Calculated properties

According to derived from AMSET without the carriers' screening of phonons (r2SCAN's bands fitted to HSE06's, with spin-orbit coupling), and from the phonons' Boltzmann equation (r2SCAN+rVV10), Bi₂SSe₂ in Pnma, no. 62 has an n-type zT_max at 600 K with κ_lat extrapolated from 300 K of 0.43.